Computed values

BaSr<sub>3</sub>H<sub>4</sub>P<sub>4</sub> in Imm2 by PET-MAD-S 1.6 (machine-learned potential) -> unit cell volume 548.9 Å³, number of atoms in the cell 24, volume per atom 22.87 Å³
Zn<sub>4</sub>S<sub>2</sub>SeTe in P4mm by PET-MAD-S 1.6 (machine-learned potential) -> unit cell volume 159.5 Å³, number of atoms in the cell 8, volume per atom 19.94 Å³
Te<sub>4</sub>AsP<sub>3</sub>I<sub>4</sub> in P3m1 by LDA -> unit cell volume (12 atoms) 347.2 Å³, volume per atom 28.94 Å³
Cu2ZnGa2S5 in C222 by r2SCAN -> unit cell volume (Z = 4) 750.0 Å³
B1 PbS by HSEsol -> unit cell volume 204.8 Å³, number of atoms in the cell 8, volume per atom 25.60 Å³
alpha-MoCl5 in C2/m by r2SCAN+U+rVV10 -> unit cell volume 1798 Å³, number of formula units Z 12
hcp Hf in P6<sub>3</sub>/mmc by PBEsol -> unit cell volume (2 atoms) 43.44 Å³
Ga<sub>3</sub>PAs<sub>2</sub> in Imm2 by PBE -> unit cell volume 272.6 Å³, number of formula units Z 2, volume per atom 22.72 Å³